DFT results

When Pt2La3Ca in Pmc21 is calculated with DFT-r2SCAN, the average Bader volume per Ca atom is 16.2 Å^3, the average Bader volume per La atom is 25.7 Å^3 and the average Bader volume per Pt atom is 39.2 Å^3.
We ran DFT-r2SCAN on Y3MgCu2AgIn2 in Amm2 and found that its average Bader volume per Y atom is 17.3 Å^3, its average Bader volume per Mg atom is 8.3 Å^3, its average Bader volume per Cu atom is 27.3 Å^3, its average Bader volume per Ag atom is 28.4 Å^3 and its average Bader volume per In atom is 26.8 Å^3.
When ZrMg2S4 in P4122 is calculated with DFT-r2SCAN, the average Bader volume per Mg atom is 6.1 Å^3, the average Bader volume per Zr atom is 12.4 Å^3 and the average Bader volume per S atom is 31.8 Å^3.
When Al22Mg7O40 in Cm is calculated with DFT-r2SCAN, the average Bader volume per Mg atom is 4.7 Å^3, the average Bader volume per Al atom is 3.3 Å^3 and the average Bader volume per O atom is 13.5 Å^3.
When SnZnSi2O6 in C2/c is calculated with DFT-r2SCAN, the average Bader volume per Zn atom is 11.2 Å^3, the average Bader volume per Sn atom is 21.6 Å^3, the average Bader volume per Si atom is 2.8 Å^3 and the average Bader volume per O atom is 15.8 Å^3.
When AuKBrCl2 in C2/m is calculated with r2SCAN+rVV10, the average Bader volume per K atom is 21.6 Å^3, the average Bader volume per Au atom is 23.5 Å^3, the average Bader volume per Br atom is 36.5 Å^3 and the average Bader volume per Cl atom is 29.0 Å^3.
We ran DFT-r2SCAN on AgPtLa in Pnma and found that its average Bader volume per La atom is 21.3 Å^3, its average Bader volume per Pt atom is 26.2 Å^3 and its average Bader volume per Ag atom is 20.6 Å^3.
We ran DFT-r2SCAN on La2CoGe in P21/m and found that its average Bader volume per La atom is 25.5 Å^3, its average Bader volume per Co atom is 23.6 Å^3 and its average Bader volume per Ge atom is 29.1 Å^3.
We ran DFT-r2SCAN on Rh3TbB2 in P6/mmm and found that its average Bader volume per Tb atom is 15.3 Å^3, its average Bader volume per Rh atom is 15.8 Å^3 and its average Bader volume per B atom is 7.9 Å^3.
We ran r2SCAN+rVV10 on RuMgKCl6 in P312 and found that its average Bader volume per K atom is 21.7 Å^3, its average Bader volume per Mg atom is 5.4 Å^3, its average Bader volume per Ru atom is 13.5 Å^3 and its average Bader volume per Cl atom is 30.9 Å^3.
When RbMoF4 in P21/c is calculated with r2SCAN+U, the average Bader volume per Rb atom is 26.0 Å^3, the average Bader volume per Mo atom is 13.1 Å^3 and the average Bader volume per F atom is 15.1 Å^3.
When ScNa2RbBr6 in R3 is calculated with r2SCAN+rVV10, the average Bader volume per Rb atom is 28.8 Å^3, the average Bader volume per Na atom is 9.7 Å^3, the average Bader volume per Sc atom is 10.5 Å^3 and the average Bader volume per Br atom is 41.9 Å^3.